Q: What does DFT (r2SCAN) give for FrCa(CO₃)F (P6̄2m)?
A: The conduction-band effective mass is 0.50 m_0.

Task: estimate the DFT-PBEsol result for CdInAlSe₃Te (P1).
Answer: conduction-band effective mass 0.13 m_0

Task: estimate the DFT (r2SCAN) result for Mg4AsPN6 (Cm).
Answer: conduction-band effective mass 0.34 m_0

Q: What does r2SCAN+rVV10 give for AuSbTe (C2/c)?
A: The conduction-band effective mass is 0.27 m_0.

Q: What does DFT-PBEsol give for MgCdZn₄Se₆ (Cm)?
A: The conduction-band effective mass is 0.10 m_0.

Task: estimate the DFT-PBEsol result for Al₄AsSb₃ (Pmm2).
Answer: conduction-band effective mass 0.16 m_0

Q: What does DFT (r2SCAN) give for EuHo₂S₄ (Pnma)?
A: The conduction-band effective mass is 0.64 m_0.

Q: What does r2SCAN+rVV10 give for KNdGeS₄ (P2₁)?
A: The conduction-band effective mass is 1.20 m_0.

Q: What does r2SCAN+rVV10 give for FrCeTe₂ (R3̄m)?
A: The conduction-band effective mass is 19.00 m_0.

Q: What does r2SCAN+U give for MnAlW₂O₈ (P1̄)?
A: The conduction-band effective mass is 8.20 m_0.

Task: estimate the r2SCAN+rVV10 result for Li₂CaPbBr₆ (R3).
Answer: conduction-band effective mass 1.10 m_0

Task: estimate the DFT-PBEsol result for Tl₂PdF₃Br (Amm2).
Answer: conduction-band effective mass 0.83 m_0

Task: estimate the r2SCAN+rVV10 result for Gd₄CoCl₅ (C2/m).
Answer: conduction-band effective mass 2.50 m_0

Task: estimate the r2SCAN+rVV10 result for C₂₆H₃₄N₂O₄ (P1̄).
Answer: conduction-band effective mass 49.00 m_0

Task: estimate the DFT (r2SCAN) result for Cs₃Cu₂O₄ (Cmcm).
Answer: conduction-band effective mass 4.20 m_0

Q: What does DFT (r2SCAN) give for Ba₂PbNpO₆ (C2/m)?
A: The conduction-band effective mass is 3.20 m_0.

Q: What does DFT-PBEsol give for CuSbS₂ (R3m)?
A: The conduction-band effective mass is 0.75 m_0.

Q: What does DFT (r2SCAN) give for SrAuO2 (C2/m)?
A: The conduction-band effective mass is 0.64 m_0.

Task: estimate the DFT (r2SCAN) result for AgBiSF2 (Cmcm).
Answer: conduction-band effective mass 0.57 m_0

Task: estimate the DFT (LDA) result for MoO₃-II (+1.5% shear strain between [100] and [010]) (remark: doubtful).
Answer: conduction-band effective mass 1.06 m_0

Task: estimate the DFT-PBEsol result for CsMnCoCl6 (P312) (remark: doubtful).
Answer: conduction-band effective mass 4.37 m_0

Q: What does r2SCAN+U give for Mn₅Fe(PO₄)₆ (P1)?
A: The conduction-band effective mass is 1.20 m_0.

Task: estimate the r2SCAN+U result for Cu₃NiO(PO₄)₂ (P2₁/c).
Answer: conduction-band effective mass 24.00 m_0

Task: estimate the r2SCAN+rVV10 result for WAs₂O₈ (C2/m).
Answer: conduction-band effective mass 1.10 m_0

Task: estimate the r2SCAN+rVV10 result for C₉H₁₂LiNO₃ (P1̄).
Answer: conduction-band effective mass 3.50 m_0

Q: What does AM05 give for ScAlN₂ (Pmc2₁)?
A: The conduction-band effective mass is 0.63 m_0.

Q: What does DFT (r2SCAN) give for CaMgO2 (Pnma)?
A: The conduction-band effective mass is 0.46 m_0.

Q: What does DFT (r2SCAN) give for LuAlO₃ (R3̄c)?
A: The conduction-band effective mass is 0.45 m_0.

Task: estimate the DFT (r2SCAN) result for K₂PtC₂ (P3̄m1).
Answer: conduction-band effective mass 0.29 m_0

Task: estimate the rMS-RPBEl result for MgGa₂S₄ (Cmcm).
Answer: conduction-band effective mass 0.26 m_0

Q: What does GLLB-SC give for Mg₂PbH₆ (P3̄1m)?
A: The conduction-band effective mass is 0.37 m_0.

Q: What does WC give for Zn₆TeS₅ (P31m)?
A: The conduction-band effective mass is 0.16 m_0.